| crystal | symmetry | theory | result |
|---|---|---|---|
| GaAl5As2P4 | Cm | PBE | unit cell volume 413.0 Å³; number of atoms in the cell 24 |
| Sr8YNi | R-3m, No. 166 | r2SCAN | cell volume V (hexagonal axes, 60 atoms) 2926 Å³ |
| Th21As4O36 | P-6, No. 174 | r2SCAN | volume of the unit cell (61 atoms) 955.9 Å³; volume per atom 15.67 Å³ |
| La3FeIn | P4mm, No. 99 | AM05 | unit cell volume (Z = 1) 140.5 Å³ |